Computed values

1. monoclinic MoCa2O5 in C2, monoclinic: r²SCAN shear modulus G 31.0 GPa, Young's modulus (Y) 82.4 GPa, lateral contraction ratio ν 0.33, ρ_calc 3.54 g/cm^3, bulk modulus 77.5 GPa, elastic anisotropy index Aᵁ 1.4
2. RuCo5Cu2 in Immm: r²SCAN net magnetization 1.3 μ_B/atom